Mg8Ni2In3 (Cmmm, orthorhombic)
functional: r2SCAN meta-GGA
Drude plasma frequency: 4.93 eV
rms Fermi velocity ⟨v_F²⟩^(1/2): 7.25 ×10⁵ m/s
product of electrical resistivity ρ and carrier mean free path λ: 15.5 ×10⁻¹⁶ Ω m²
minimum plasma energy ħω_p: 3.60 eV
maximum plasma frequency: 5.65 eV
ρλ along the most favorable axis: 12.4 ×10⁻¹⁶ Ω m²

LiAgV2O4F4 (P2/c, monoclinic)
functional: r²SCAN+SOC
remark: The holes are so heavy that they may hop rather than move in bands, which the calculation assumes
intrinsic Seebeck coefficient at 900 K with DOS scattering: -181 μV K⁻¹

Mn3ZnGa4 (P4/mmm, tetragonal)
functional: r2SCAN meta-GGA
net magnetic moment μ: 0.00 Bohr magnetons per atom

LuOF (P4/nmm), (001) surface
functional: r2SCAN meta-GGA
surface energy: 0.99 J m⁻²

La3Ni2Ga2 (Pbcm, orthorhombic)
functional: r2SCAN meta-GGA
Drude plasma frequency: 1.75 eV
rms Fermi velocity ⟨v_F²⟩^(1/2): 1.97 ×10⁵ m/s
product of electrical resistivity ρ and carrier mean free path λ: 34.3 ×10⁻¹⁶ Ω m²
minimum plasma energy ħω_p: 1.37 eV
maximum plasma frequency: 1.95 eV
ρλ along the most favorable axis: 28.1 ×10⁻¹⁶ Ω m²

CaSc4Zn5 (P4/mmm, tetragonal), (110) facet, 4.7 Å thick
functional: DFT-LDA
WF: 3.58 eV

HfRuGa5 (P4/mmm, tetragonal)
functional: r2SCAN meta-GGA
DOS at the Fermi level: 0.36 per eV per atom

rutile ruthenium(IV) oxide, biaxially strained by -1.5% in the (001) plane
functional: r²SCAN+SOC
average DOS within approximately ±0.2 eV of the Fermi level: 0.481 states/eV per atom
strain energy per atom: 6.621 meV per atom
average in-plane stress (tensile positive): -7.064 GPa